{"compound": "CaW2O6", "space_group": "Pmn21", "method": "r2SCAN", "minimum plasma energy over polarizations [eV]": 5.22, "integrated solar absorptance A_sol of an optically flat surface [%]": 28, "−ε1/ε2 at 633 nm": 5.44, "R at 633 nm [%]": 85, "luminous transmittance in daylight (10 nm film) [%]": 94, "reflectance difference between polarizations at 633 nm [points]": 3}
{"compound": "monoclinic MnThI6", "space_group": "C2/m, #12", "method": "r²SCAN+U", "highest magnetic moment on any atom [μB]": 4.53, "saturation magnetization [T]": 0.00, "ferromagnetic stabilization energy relative to the lowest competing magnetic order [meV per magnetic atom]": -1}